Simulation summary

compound; symmetry; functional; result
IrSi2; Fm-3m; PBEsol with the coupling to phonons; Sommerfeld coefficient γ 4.13 mJ/(mol K²)
C15 SrRh2; -; PBE; net magnetic moment 0.0 μB per atom